{"compound": "Ca2 Cl7 Cs1 Rb2", "space_group": "I4/mmm", "method": "r²SCAN+rVV10", "m_h (∥ ab) [mₑ]": 5.9, "m*_h,∥c [mₑ]": 4.0}
{"compound": "I6 Pb1 Tc1", "space_group": "C2/m", "method": "r²SCAN+rVV10", "b-axis hole mass m_h,b [mₑ]": 0.88, "hole mass 5° off the a-axis [mₑ]": 1.2, "m* of holes at 5° from the normal to (001) [mₑ]": 1.2}